Computed values

Sn7Ge2Si5 (R3m) / DFT-PBEsol / unit cell volume (hexagonal axes, Z = 3): 1148 Å³
SmTiO2N (Pc) / DFT-r2SCAN / conventional cell volume (20 atoms): 236.4 Å³
tetragonal P2 Rh3 (P-4m2) / DFT (LDA) / unit cell volume (5 atoms): 67.00 Å³
orthorhombic Ba1 F6 Pb2 (Immm) / DFT-r2SCAN / unit cell volume (Z = 2): 325.8 Å³ / volume per atom: 18.10 Å³
cubic Ag1 Al6 Cu1 (Fm-3m) / DFT-PBEsol / unit-cell volume (Z = 4): 500.2 Å³ / volume per atom: 15.63 Å³
Zn2Te3O8 (C2/c) / RPBE (remark: it relaxed far from the starting structure) / unit cell volume: 1010 Å³ / number of atoms in the cell: 52 / volume per atom: 19.43 Å³
tetragonal O4 Si1 W1 (I41md) / SOGGA / conventional cell volume (24 atoms): 225.1 Å³
trigonal Cl6 Ga1 Na1 Rb2 (P-3m1) / r2SCAN+rVV10 / volume of the conventional unit cell: 271.4 Å³ / number of formula units Z: 1
cubic barium stannate (Pm-3m) / AM05 / cell volume (Z = 1): 71.87 Å³ / volume per atom: 14.37 Å³
hexagonal Pd2 Te1 (P63/mmc) / MACE-MPA-0 (machine-learned potential) / unit cell volume (Z = 2): 118.5 Å³
Al4As3Sb (Amm2) / PET-MAD-S 1.6 (machine-learned potential) / volume of the unit cell: 392.3 Å³ / number of atoms in the cell: 16
half-Heusler LiInSi / DFT (LDA) / unit-cell volume (12 atoms): 229.7 Å³
hexagonal As1 Cs1 Zn1 (P63/mmc) / WC / volume of the unit cell: 179.2 Å³ / number of formula units Z: 2
monoclinic Cu1 Ga1 I4 (P2/m) / PBE+D3 / unit cell volume: 189.5 Å³ / number of formula units Z: 1
rhombohedral CsTaCl6 (cesium hexachlorotantalate) (R-3) / r2SCAN+rVV10 / cell volume (hexagonal axes, 24 atoms): 677.3 Å³ / volume per atom: 28.22 Å³
orthorhombic As2 Cd1 In2 P2 Sn1 (Fmm2) / DFT-PBEsol / volume of the unit cell: 852.7 Å³ / number of atoms in the cell: 32 / volume per atom: 26.65 Å³
tetragonal CrF2 (chromium(II) fluoride) (I4/mmm) / DFT-r2SCAN / unit cell volume (36 atoms): 2814 Å³
rock-salt niobium monocarbide / DFT (LDA) / cell volume V: 88.35 Å³ / number of formula units Z: 4
Ag7In2 (P-3m1) / PET-OMat-S (machine-learned potential) / volume of the conventional unit cell: 170.1 Å³ / number of atoms in the cell: 9
germanium-II / rev-vdW-DF2 / unit cell volume: 80.12 Å³ / number of atoms in the cell: 4 / volume per atom: 20.03 Å³
CuAu-ordered Ga2AsP (P-4m2) / GFN1-xTB (tight binding) / cell volume: 92.70 Å³ / number of formula units Z: 1
monoclinic Ni1 Pd3 Si2 Y4 (Cm) / DFT-PBEsol / cell volume V (20 atoms): 380.4 Å³
tetragonal B1 Co2 In2 La1 (P4/mmm) / DFT-r2SCAN / unit-cell volume (6 atoms): 104.5 Å³
RuB8O6 (P-3) / DFT-r2SCAN / cell volume (15 atoms): 170.2 Å³